First-principles data

According to DFT-r2SCAN, the Mössbauer signal from 193Ir nuclei in Mg2Ir2Ge3 (C2/m) has an Ir IS vs. Ir metal of 0.13 mm/s.